First-principles data

CaAu2In (Fm-3m, cubic) was studied in PBEsol, where its unit-cell volume equals 330.3 Å³ and its number of formula units Z equals 4.